formula & space group & case & functional & heat-carrier mean free path (median) [nm] & median speed of heat-carrying phonons [km/s] & κ-weighted median phonon relaxation time [ps] \\
\hline
BiSbTe3 & No. 160 & at 300 K & r2SCAN+rVV10 & 21 & 1.3 & 17 \\
Mg2InPN4 & Pmn21 & at 600 K & r²SCAN & 140 & 3.9 & 28 \\
gamma-LiAlSiO4 & - & at 600 K & r²SCAN & 20 & 3.6 & 5.1 \\
YPS & No. 62 & at 300 K & r²SCAN & 26 & 3.0 & 8.2 \\